formula  space group  method  lowest zone-center optical phonon frequency (negative if imaginary) [cm^-1]  average linear thermal expansion coefficient at 300 K [10⁻⁶/K]  mode-averaged Grüneisen parameter at T = 300 K  Cp (300 K) [J/(mol K)]  entropy at 298.15 K [J/(mol K)]
NbPt₃  P4/mmm  PET-OMAD-S (machine-learned potential)  78.91  8.626  2.557  97.88  150.92